Compound  Symmetry  Theory  Result
HfSiC2  P63mc  PBEsol  cell volume (Z = 2) 103.5 Å³; volume per atom 12.94 Å³
NbPt3  Pm-3m  PET-OMAD-S (machine-learned potential)  unit cell volume (4 atoms) 61.70 Å³
Pb₂SiGe₃  Cm, no. 8  PET-OMat-S (machine-learned potential)  conventional cell volume 351.4 Å³; number of formula units Z 2
Rb₂SiCl₆  Fm3̄m, no. 225  r2SCAN  unit cell volume (Z = 4) 961.3 Å³; volume per atom 26.70 Å³
CoPtPd₂  I4̄m2, no. 119  r2SCAN  conventional cell volume (Z = 2) 113.8 Å³
KH₂PO₃Te  Cm, no. 8  SevenNet-l3i5+D3(BJ) (machine-learned potential)  volume of the conventional unit cell 258.9 Å³; number of atoms in the cell 16
Pb₂BiO₄Cl  P4mm, no. 99  HSE06+D3  unit cell volume 128.4 Å³; number of atoms in the cell 8
Ag2Sc2Te3Se  Pc  HSE06  unit cell volume (16 atoms) 522.5 Å³; volume per atom 32.65 Å³
Cs₅RbI₆  P3̄m1, no. 164  PBEsol  volume of the conventional unit cell 653.5 Å³; number of atoms in the cell 12
GaAl3AsSb3  P3m1  SCAN  unit cell volume 222.0 Å³; number of formula units Z 1; volume per atom 27.75 Å³
YBiO₂S  P3m1, no. 156  PBEsol  cell volume 85.45 Å³; number of formula units Z 1; volume per atom 17.09 Å³
Y₂ZrNi₂  R3̄, no. 148  r2SCAN  unit cell volume (hexagonal axes, Z = 9) 944.1 Å³
Be₆CdHgS₈  F4̄3m, no. 216  HSE06  conventional cell volume 1080 Å³; number of formula units Z 4
AgIn₂SbTe₂  Cmc2₁, no. 36  r2SCAN  unit-cell volume (Z = 4) 837.4 Å³; volume per atom 34.89 Å³
W2NiPt  Pmmm  MACE-MPA-0 (machine-learned potential)  unit cell volume (4 atoms) 58.09 Å³; volume per atom 14.52 Å³
Sr2MgAl3  Cm  vdW-DF3-opt1  unit cell volume (Z = 2) 314.7 Å³
BaSr₃Ni₂H₈  Amm2, no. 38  PBEsol  unit cell volume 404.1 Å³; number of formula units Z 2
HfSnO₄  P2/c, no. 13  PBE  volume of the unit cell (Z = 2) 149.4 Å³
Co2Pd2SbAs  P4mm  PBEsol  cell volume (6 atoms) 87.22 Å³
TaVIr₂O₈  Immm, no. 71  r2SCAN  conventional cell volume 259.2 Å³; number of atoms in the cell 24
AlB₂N₃  Fmm2, no. 42  rVV10  cell volume V (24 atoms) 251.2 Å³; volume per atom 10.47 Å³
TiTaGaC  P-3m1  MACE-MPA-0 (machine-learned potential)  cell volume V (Z = 2) 113.0 Å³
In₄AlGa₃N₂As₆  Cm, no. 8  PET-OMat-S (machine-learned potential)  volume of the unit cell 725.4 Å³; number of formula units Z 2; volume per atom 22.67 Å³
Cr₅Rh₆Zn  Immm, no. 71  r2SCAN  unit cell volume 325.2 Å³; number of atoms in the cell 24